{"formula": "NiGe", "sg": "R-3m", "xc": "LDA", "unit cell volume (hexagonal axes, Z = 3) [Å³]": 73.99}
{"formula": "LuNaO2", "sg": "#141", "xc": "HSE06", "volume of the conventional unit cell (Z = 4) [Å³]": 208.4, "volume per atom [Å³]": 13.03}